Calculated properties

WC run on ScInAl2O6 in Cm finished: conventional cell volume (20 atoms) = 214.3 Å³, volume per atom = 10.72 Å³
r²SCAN run on MgLiKTe2 in P3m1 finished: conventional cell volume = 157.9 Å³, number of atoms in the cell = 5